Simulation summary

MgMnPt2 [I4/mmm] / DFT (r2SCAN) / net spin moment 0.00 μ_B/atom